* RhPtGe2 (Pmc21): r2SCAN meta-GGA ε<sub>1</sub> at 633 nm 13, imaginary part of the dielectric function at 633 nm 19
* V<sub>4</sub>Fe<sub>5</sub>Zn (#123): r2SCAN meta-GGA plasma energy ħω_p 2.81 eV, rms band velocity at the Fermi level 2.05 ×10⁵ m/s, ρλ 15.5 ×10⁻¹⁶ Ω m², ω<sub>p</sub>,min 1.16 eV, highest plasma frequency ω<sub>p</sub> in any direction 3.34 eV, product of bulk resistivity and mean free path (ρ<sub>0λ</sub>) along the optimal axis 11.1 ×10⁻¹⁶ Ω m²
* Tl<sub>3</sub>WF<sub>7</sub> (#160): r2SCAN+U m<sub>e</sub>* in the ab plane 0.68 m₀, m<sub>e</sub>*[001] 1.3 m₀
* CaPt2Ga2 (P4/nmm): DFT (PBEsol) elastic stiffness constant C<sub>33</sub> 181.4 GPa, elastic stiffness constant C<sub>44</sub> 40.78 GPa, ν<sub>H</sub> 0.376, polycrystalline P-wave velocity 3.965 km s⁻¹, v<sub>t</sub> (polycrystal) 1.768 km s⁻¹, Debye temperature derived from elastic moduli 225.5 K
* TaIr3 (P63/mmc): LAK (remark: doubtful: it includes the strain energy of another functional's geometry) formation enthalpy -0.76 eV atom⁻¹
* (11-20)-oriented Ru<sub>5</sub>Ni<sub>3</sub> surface (#156), 4.0 Å thick layer: DFT (PBEsol) mean density of states in a window of roughly ±0.2 eV centred on E<sub>F</sub> 1.711 states/eV per atom, spin polarisation near the Fermi level -10.32 %, largest on-site spin moment 0.562 μB
* Ba4Pt3Ag (Pmm2): r2SCAN meta-GGA volume 30.9 A^3/atom
* Ca<sub>2</sub>V<sub>2</sub>O<sub>7</sub> (#12): r2SCAN meta-GGA (remark: without LO-TO splitting) highest-frequency Γ mode without LO–TO splitting 935 cm⁻¹
* MnFe<sub>5</sub>Co<sub>6</sub> (#71): r2SCAN meta-GGA elastic shear modulus 124 GPa, tensile modulus 308 GPa, Poisson coefficient 0.24, D<sub>calc</sub> 8.27 g cm⁻³, bulk modulus 200 GPa, A<sub>U</sub> 0.34
* Al8Ta6O27F (P1): r2SCAN meta-GGA stiffness matrix element C<sub>11</sub> 393 GPa, stiffness matrix element C<sub>12</sub> 150 GPa, stiffness matrix element C<sub>13</sub> 141 GPa, stiffness matrix element C<sub>22</sub> 359 GPa, stiffness matrix element C<sub>23</sub> 140 GPa, stiffness matrix element C<sub>33</sub> 333 GPa
* Ti<sub>6</sub>AuGa (#200): r2SCAN meta-GGA net spin moment 0.00 Bohr magnetons per atom
* SrMg<sub>2</sub>Rh (#63): r2SCAN meta-GGA 450 nm reflectance 57 %, 550 nm reflectance 60 %, 633 nm reflectance 62 %, 650 nm reflectance 62 %